Simulation summary

According to DFT-r2SCAN, Hf3MnIr2 [Cmmm] has a volume of the unit cell of 201.1 Å³ and a number of atoms in the cell of 12.
At the mBEEF level, Ga₄As₃Bi [P4̄3m] shows a volume of the conventional unit cell of 202.2 Å³, a number of atoms in the cell of 8 and a volume per atom of 25.27 Å³.